When UBi2 (space group P4/nmm) is calculated with r2SCAN+rVV10, the net magnetization is 0.00 μB per atom.
When Nd<sub>5</sub>Sb<sub>3</sub> (space group P6<sub>3</sub>/mcm) is calculated with r2SCAN+rVV10 (remark: 4f moments left out), the net magnetization is 0.00 μB per atom.
When CuMg<sub>2</sub>NiO<sub>4</sub> (space group Imma) is calculated with r2SCAN+U, the net magnetization is 0.38 μB per atom.
We ran r2SCAN meta-GGA on Y<sub>2</sub>BeSi<sub>2</sub> (space group P4/mbm) and found that its net magnetization is 0.00 μB per atom.
We ran r2SCAN meta-GGA on Ta4S (space group P4/nmm) and found that its net magnetization is 0.00 μB per atom.
When quaternary Heusler VMnCoAl (space group F-43m) is calculated with r2SCAN meta-GGA, the net magnetization is 0.00 μB per atom.
We ran r2SCAN meta-GGA on SrMg<sub>2</sub>MnN<sub>4</sub> (space group Pmn2<sub>1</sub>) and found that its net magnetization is 0.12 μB per atom.
We ran LDA (VWN) on TiCo<sub>2</sub>Pt (space group P4/mmm) (biaxially strained by -0.75% in the (001) plane) and found that its net magnetization is 0.43 μB per atom.